First-principles data

| compound | symmetry | theory | result |
|---|---|---|---|
| rhombohedral Y-Zr-Ni compound YZr$_{2}$Ni$_{9}$ | R$\bar{3}$m, #166 | SevenNet-l3i5 (machine-learned potential) | unit cell volume (hexagonal axes, Z = 3) 495.3 Å³ |
| LiSiB | P63mc | r2SCAN | conventional cell volume 62.04 Å³; number of atoms in the cell 6; volume per atom 10.34 Å³ |